Calculated properties

formula	space group	case	theory	remark	result
tetragonal V₃Al	P4/mmm, No. 123	Ta_V center (9-fold site), x_Ta = 4.17%	DFT (r2SCAN)	-	average DOS within approximately ±0.4 eV of the Fermi level 0.796 states/eV per atom
tetragonal Ir₄Co₃Ni₃	P4/mmm, No. 123	periodic 1/1 multilayer	DFT (PBEsol)	doubtful	average DOS within approximately ±0.4 eV of the Fermi level 1.429 states/eV per atom; near-E_F spin polarization -13.75 %; maximum atom-resolved spin moment 1.490 Bohr magnetons
monoclinic La₂PdZn	P2₁/m, No. 11	Mg_Zn center, substitution level 1/8	DFT (PBEsol)	-	average DOS within approximately ±0.4 eV of the Fermi level 0.984 states/eV per atom
monoclinic Ta₃Mo₃C₄N₂	P2, No. 3	-	DFT (r2SCAN)	-	average DOS within approximately ±0.4 eV of the Fermi level 0.333 states/eV per atom; G_Hill 224.6 GPa; VRH Young's modulus 554.1 GPa; formation energy referenced to the Pmm2 phases of TaMoN₂ and TaMoC₂ -118.5 meV atom⁻¹; ν_H 0.234; longitudinal acoustic velocity (polycrystalline average) 7.421 km/s
trigonal Co₂Ga₂Sn	P3̄m1, No. 164	V_Co⁰ center, simulation box of 30 atoms	DFT (PBEsol)	-	average DOS within approximately ±0.4 eV of the Fermi level 0.679 states/eV per atom
Ta2RhAuCo2Cd2	P-4m2	1 + 1 superlattice	WC	-	average DOS within approximately ±0.4 eV of the Fermi level 0.632 states/eV per atom; near-E_F spin polarization -3.88 %; maximum atom-resolved spin moment 1.032 Bohr magnetons
monoclinic PdAgF₄	C2/c, No. 15	S_F center (2-fold site), substitution level 1/16	hybrid DFT (HSE06)	-	average DOS within approximately ±0.4 eV of the Fermi level 0.220 states/eV per atom